DFT results

* Sr2Ag3Zn (Fmmm): DFT (r2SCAN) real part of the dielectric constant at a wavelength of 633 nm -10, imaginary part of the dielectric constant at a wavelength of 633 nm 12
* HfTiMo2O10 (P-1): DFT-PBEsol m_e* 1.03 m0
* trigonal Mn4B2S6O25 (P-3, No. 147): r²SCAN+U electron effective mass m_n* (density of states) 11 m0, effective conduction band density of states (300 K) 9.5e+20 cm^-3, energy offset of the next same-spin conduction band 0.00 eV, energy of the opposite-spin conduction band minimum above the CBM 0.05 eV, effective hole mass 21 m0, valence-band density-of-states effective mass 15 m0
* rhombohedral Sb2SeS2(0001) surface (R-3m, No. 166), terminated by S over Sb, from the bulk band edges: hybrid DFT (HSE06) surface electron affinity (EA) 5.06 eV